Simulation summary

r2SCAN+rVV10 predicts that SrLaTcN4 [No. 62] has a cell volume (28 atoms) of 437.1 Å³.
HSE06 gives PdAuIn4 [P4/mmm] a cell volume (6 atoms) of 136.5 Å³.
GGA-PBEsol predicts that AcN [P63mc] has a cell volume V (4 atoms) of 96.97 Å³ and a volume per atom of 24.24 Å³.
GGA-PBEsol gives WAu [Pm-3m] a cell volume of 32.52 Å³ and a number of formula units Z of 1.